Computed values

Compound, Symmetry, Functional, Magnetic moment on the ruthenium atom [μB]
SrLaRu2O6, Pmn21, DFT-r2SCAN, 0.88